rhombohedral BeCdHg3S5 in R3m, No. 160 / SevenNet-l3i5+D3(BJ) (machine-learned potential) / unit cell volume (hexagonal axes): 698.8 Å³ / number of atoms in the cell: 30